DFT results

CmFePO (P4/nmm); r²SCAN; average volume per atom: 15.8 Å3/atom
tetragonal calcium iridium zinc carbide Ca2IrZnC (P4/mmm); GGA-PBEsol; average volume per atom: 19.4 Å3/atom
triclinic Ge4SSe3 (P-1), at a temperature of 600 K; r²SCAN+rVV10; cubic force at classical thermal amplitudes (% of harmonic): 27; % of heat-carrying phonon scattering from 4ph processes: 16; coherence contribution to lattice thermal conductivity in percent: 9
La2GeMoO8 (I-4), +0.8% biaxial strain in the (001) plane; DFT-LDA; computed VBM–CBM gap: 2.44 eV
F-43m ZnSe(110) on R-3 CaSnO3(10-14); r²SCAN+rVV10; interface separation energy: 1.10 J/m2; minimum interfacial distance: 1.95 Å; interfacial dipole shift: 0.44 eV
CeGa2H2 (P-3m1); r²SCAN (remark: the magnetic order is undecided); net magnetic moment μ: 0.00 μ_B/atom
trigonal bismuth indium telluride Bi4InTe7 (P-3m1); r²SCAN+rVV10; average volume per atom: 34.0 Å3/atom
monoclinic potassium copper iron chloride KCuFeCl5 (C2/c); r²SCAN+U+rVV10; E_f: -1.27 eV per atom
Ti2NiN (Cmcm); r²SCAN; intensity reflection coefficient at 450 nm: 52 %; intensity reflection coefficient at 550 nm: 55 %; intensity reflection coefficient at 633 nm: 51 %; intensity reflection coefficient at 650 nm: 51 %
monoclinic intermetallic Lu2AuZn (Pm); GGA-PBEsol (remark: without LO-TO splitting); maximum zone-center phonon frequency (no LO-TO splitting): 169 1/cm
orthorhombic strontium copper germanide Sr3Cu4Ge4 (Immm); r²SCAN; density: 6.04 g cm⁻³; energy above the lowest-energy combination of other phases: 141 meV atom⁻¹; cohesive energy of the solid: 3.64 eV per atom; density of states at the Fermi level: 0.58 per eV per atom
cubic intermetallic Ni7Pt24Pb (Pm-3m); r²SCAN (remark: the magnetic order is undecided); largest atomic magnetic moment: 1.21 μB; magnetic polarization J: 0.12 T; abs((N_↑ − N_↓)/(N_↑ + N_↓)) at E_F: 6 %; energy gain of the FM state over the most stable alternative spin configuration: -2 meV per magnetic atom